* Cs2CuSbSe4 [Fddd], temperature: 300: Boltzmann equation in r2SCAN mean ratio of phonon line width to phonon frequency at 300 K (DFT-BTE, r2SCAN) 13.81 %
* Cs4HgGa2SiTe8 [Cc], temperature: 300: Boltzmann equation in r2SCAN mean ratio of phonon line width to phonon frequency at 300 K (DFT-BTE, r2SCAN) 9.29 %